LiCr2F6 in Pc by r2SCAN+U -> hole effective mass mh* at 7° from [100] 21 m_0, mh* along b 28 m_0, effective mass of holes at 7° to the ab-plane normal 36 m_0
Rb3HoSb2Te6 in C2/m by r2SCAN+rVV10 -> mh* along b 0.43 m_0, hole effective mass along [100] 0.43 m_0, hole effective mass perpendicular to the ab plane 44 m_0
M'-erbium tantalate by r2SCAN meta-GGA -> hole effective mass at 36 degrees from the crystallographic c direction 1.3 m_0, mh* along b 3.2 m_0, m* of holes at 36° from the normal to (100) 4.2 m_0
RbTl4Br5 in Immm by r2SCAN+rVV10 -> mh* along b 0.42 m_0, hole effective mass along [100] 0.70 m_0, effective mass of holes in the c direction 7.4 m_0
rhombohedral Sr13Y6F43 in #146 by r2SCAN meta-GGA -> effective mass of holes in the a–b plane 18 m_0, effective mass of holes in the c direction 29 m_0
monoclinic Li2CoMn(PO4)2 in #11 by r2SCAN+U -> mh* along b 15 m_0, hole effective mass along [100] 23 m_0
Cs3Rb3MgCl8 in R-3m by r2SCAN+rVV10 -> effective mass of holes in the a–b plane 4.7 m_0, effective mass of holes in the c direction 3.0 m_0
triclinic MnFeTi2O6 in #1 by r2SCAN+U -> m* of holes at 9° from the normal to (100) 17 m_0
MnSnS4 in P2/m by r2SCAN+rVV10 -> hole effective mass at 8 degrees from the crystallographic c direction 0.43 m_0, mh* along b 2.7 m_0, m* of holes at 8° from the normal to (100) 6.4 m_0
rhombohedral Ag4AuBr5 in #160 by r2SCAN+rVV10 -> effective mass of holes in the a–b plane 0.42 m_0
C12H36Br8N6O2Pd3 in P-1 by r2SCAN+rVV10 -> effective mass of holes at an angle of 5° to [11−1] 3.2 m_0, effective mass of holes at an angle of 21° to [1−11] 9.0 m_0
tetragonal BaCuP in #109 by r2SCAN meta-GGA -> effective mass of holes in the a–b plane 2.9 m_0, effective mass of holes in the c direction 0.19 m_0
monoclinic Na2H2P2O6·6H2O in #15 by r2SCAN+rVV10 -> effective mass of holes in the c direction 1.6 m_0
orthorhombic LiCuMnCl4 in #74 by r2SCAN+U -> effective mass of holes in the c direction 7.1 m_0, mh* along b 7.2 m_0, hole effective mass along [100] 8.8 m_0
monoclinic Na3PuCl8 in #3 by r2SCAN+rVV10 -> hole effective mass along [100] 6.3 m_0
orthorhombic AgHBr in #69 by r2SCAN+rVV10 -> mh* along b 2.6 m_0, hole effective mass along [100] 2.9 m_0, effective mass of holes in the c direction 3.6 m_0
NH4HCO2 in Pc by r2SCAN+rVV10 -> hole effective mass at 8 degrees from the crystallographic c direction 2.1 m_0, mh* along b 2.1 m_0, m* of holes at 8° from the normal to (100) 18 m_0
triclinic C26H32Cl2MnN4O2 in #2 by r2SCAN+rVV10 -> hole effective mass at 6° from the b axis 1.6 m_0, hole effective mass mh* at 4° from [100] 20 m_0
KTl3Pu2Se6 in C2/m by r2SCAN+rVV10 -> hole effective mass at 6 degrees from the crystallographic c direction 2.0 m_0, mh* along b 2.5 m_0, m* of holes at 6° from the normal to (100) 20 m_0
monoclinic La2HfO5 in #15 by r2SCAN meta-GGA -> m*h (∥ [10−1]) 1.4 m_0, mh* along b 3.4 m_0, effective mass of holes at an angle of 23° to [101] 10 m_0
orthorhombic CsKSnO3 in #63 by r2SCAN meta-GGA -> effective mass of holes in the c direction 0.83 m_0, mh* along b 26 m_0
sternbergite (AgFe2S3) in Cmce by r2SCAN meta-GGA -> hole effective mass along [100] 2.8 m_0, effective mass of holes in the c direction 3.9 m_0, mh* along b 7.5 m_0
Na2LiSrBr5 in Cmc21 by r2SCAN+rVV10 -> effective mass of holes in the c direction 1.9 m_0, hole effective mass along [100] 2.2 m_0, mh* along b 4.5 m_0
tetragonal RaEuCuFeO5 in #99 by r2SCAN+U -> effective mass of holes in the a–b plane 0.40 m_0
monoclinic C13H7F4N in #4 by r2SCAN+rVV10 -> mh* along b 1.7 m_0, hole effective mass at 3 degrees from the crystallographic c direction 24 m_0
monoclinic IrI2Br in #12 by r2SCAN+rVV10 -> hole effective mass mh* at 9° from [100] 1.8 m_0, mh* along b 1.9 m_0, effective mass of holes at 9° to the ab-plane normal 3.4 m_0
monoclinic Ba4SnI4 in #12 by r2SCAN+rVV10 -> mh* along b 0.41 m_0, m* of holes at 11° from the normal to (100) 13 m_0, hole effective mass at 11 degrees from the crystallographic c direction 19 m_0
rhombohedral K4Rh3IrS8 in #166 by r2SCAN meta-GGA -> effective mass of holes in the a–b plane 1.2 m_0, effective mass of holes in the c direction 2.0 m_0
tetragonal NH4GaF4 (ammonium tetrafluorogallate) in #140 by r2SCAN+rVV10 -> effective mass of holes in the a–b plane 6.8 m_0, effective mass of holes in the c direction 6.1 m_0
rhombohedral Cs2LiAg3F12 in #148 by r2SCAN meta-GGA -> effective mass of holes in the a–b plane 3.9 m_0, effective mass of holes in the c direction 18 m_0
monoclinic BaCuNiF7 in #5 by r2SCAN+U -> m* of holes at 3° from the normal to (100) 10 m_0, mh* along b 26 m_0
Tl3BiF6 in C2/m by r2SCAN meta-GGA -> effective mass of holes at 2° to the ab-plane normal 0.63 m_0, hole effective mass mh* at 2° from [100] 0.74 m_0, mh* along b 1.0 m_0